Calculated properties

Ga2ZnAgY (space group #119)
functional: r2SCAN
energy of formation: -0.5 eV per atom

Mg3TeO6 (space group #148)
functional: HSE06
electronic permittivity: 3.04
refractive index: 1.74
birefringence: 0.014
reflectance below the gap: 0.073
electronic polarisability: 10.6 Å³ per formula unit